Simulation summary

formula  space group  system  method  result
CaCu6Mg6  Immm  -  r²SCAN  imaginary part of the dielectric constant due to interband transitions at 0.5 eV 121; imaginary part of the dielectric constant due to interband transitions at 0.75 eV 51; imaginary part of the dielectric constant due to interband transitions at 1 eV 38; imaginary part of the dielectric constant due to interband transitions at 1.25 eV 24; imaginary part of the dielectric constant due to interband transitions at 1.5 eV 13; imaginary part of the dielectric constant due to interband transitions at 2 eV 5.9
Mg2Zn3SeS4  I-4m2  Al on Zn's site, site 2a at 0 0 0, in the growth that favours it most  r2SCAN with HSE06 band edges  charge-state +1 formation energy (EF at the VB maximum) -2.22 eV; charge-state 0 formation energy (EF at the VB maximum) 1.26 eV; charge-state -1 formation energy (EF at the VB maximum) 5.28 eV
NaZn13-type Cu13La  -  -  r²SCAN  intraband plasma frequency 4.84 eV; vF,rms 6.01 ×10⁵ m/s; ρ0λ product 13.4 ×10⁻¹⁶ Ω m²
KSe8Zr4  R-3m  -  phonons alone in r2SCAN, at 300 K  conduction-electron mean free path at 300 K calculated with r2SCAN plus any correction for spin-orbit interaction 3.7 nm; resistivity due to phonon scattering at 300 K, calculated with the r2SCAN functional and any correction for spin-orbit interaction 122.15 μΩ·cm
sodium ditellurite  C2/c  substitutional magnesium on the sodium site (MgNa), 8f site at (0.05, 0.02, 0.41)  r2SCAN with HSE06 band edges  ZPL position for hole capture by a center of charge 0 2.91 eV; Franck–Condon shift for hole capture at charge 0 1.79 eV; average phonon energy for hole capture in charge state 0 43 meV; lower bound to the Huang-Rhys S factor for hole capture at a centre in charge state 0 41.8; classical activation barrier to radiationless hole capture at a centre of charge 0 0.18 eV; PL peak position for radiative hole capture by the 0 charge state 1.12 eV
AlCu6Sr2Zn  C2/m  -  r²SCAN  EFG Vzz (Sr) -2.81 ×10²¹ V/m²; Sr quadrupolar asymmetry parameter ηQ 0.31; magnitude of the Sr quadrupole coupling constant 20.7 MHz; highest ν_NQR(Sr) 3.42 MHz; EFG Vzz (Zn) -7.18 ×10²¹ V/m²; Zn quadrupolar asymmetry parameter ηQ 0.01
PPd8Ti2  Immm  -  r²SCAN  imaginary part of the dielectric constant due to interband transitions at 3 eV 21; imaginary part of the dielectric constant due to interband transitions at 5 eV 7.8
O12Sr4TaTi3  Im-3m  neutral titanium-on-strontium antisite (TiSr), 40-atom supercell, referenced to the pure elements  r²SCAN  defect formation energy 6.11 eV
Ge2Sr5Te2  Cmce  -  HSE  calculated band-gap energy 1.35 eV
Sr3MnHf2O9  P-3m1  -  r2SCAN+U  density of states effective mass for electrons 11 m_0; 300 K effective density of conduction-band states NC 8.6e+20 cm^-3; energy distance to the next-lowest conduction band with the same spin orientation 0.00 eV; mh 2.1 m_0; hole density-of-states effective mass 5.3 m_0; valence-band effective DOS at 300 K 3.1e+20 cm^-3
F6Rb2RhTl  Fm-3m  -  r²SCAN  Rh 4d PDOS per atom integrated over occupied states 7.1; band center ε_4d − E_VBM of occupied Rh states -1.65 eV; F 2p PDOS per atom integrated over occupied states 5.6; band center ε_2p − E_VBM of occupied F states -4.16 eV
Ge3NbPt4Y2  P-4m2  -  r²SCAN  intraband plasma frequency 2.25 eV; vF,rms 2.47 ×10⁵ m/s; ρ0λ product 28.2 ×10⁻¹⁶ Ω m²; ωp,min 1.84 eV; maximum plasma energy ħω_p 2.43 eV; ρλ along the most favorable axis 24.8 ×10⁻¹⁶ Ω m²